crystal & space group & functional & result \\
\hline
Zn5S3Se2 & R3m & DFT (r2SCAN) & unit cell volume (hexagonal axes) 623.6 Å³; number of formula units Z 3 \\
Cs2PtF4 & P4/mmm & r2SCAN+rVV10 & unit cell volume (7 atoms) 165.4 Å³; volume per atom 23.63 Å³ \\
Mg2ZnCl6 & C2/m & PET-OMAD-S+D3(BJ) (machine-learned potential) & unit cell volume 370.4 Å³; number of atoms in the cell 18 \\
Ba2TiSnO6 & Pmm2 & PET-OMat-S (machine-learned potential) & unit cell volume (10 atoms) 140.9 Å³ \\
PbCd6S7 & R3m & DFT (PBEsol) & unit cell volume (hexagonal axes) 1091 Å³; number of atoms in the cell 42 \\
MgCdS2 & Amm2 & hybrid DFT (HSE06) & unit cell volume 412.2 Å³; number of atoms in the cell 16; volume per atom 25.76 Å³ \\
LaAg4Ga2 & I4/mmm & rMS-RPBEl & unit cell volume (Z = 2) 271.2 Å³; volume per atom 19.37 Å³ \\
KSr2LaSe4 & P2/m & r2SCAN+rVV10 & unit cell volume (Z = 1) 244.6 Å³ \\